When UNiIr2 (P4/mmm) is calculated with time-dependent r2SCAN, the main EELS peak energy (TDDFT) is 32.8 eV.